DFT results

Task: estimate the DFT-PBEsol result for CaTiCd4Sb4 (space group P2/m) (remark: another spin order may be lower).
Answer: magnetic moment 1.78 μB/formula unit

Task: estimate the DFT-r2SCAN result for the Y-Fe-In compound YFeIn (space group C2/m).
Answer: magnetic moment 0.00 μB/formula unit

Task: estimate the DFT-HSE06 result for InFeVBr6 (space group P312) (remark: not the ground state).
Answer: magnetic moment 8.00 μB/formula unit

Q: What does DFT-r2SCAN give for the calcium titanium oxide Ca$_{2}$Ti$_{3}$O$_{8}$ (space group C2/m)?
A: The magnetic moment is 0.00 μB/formula unit.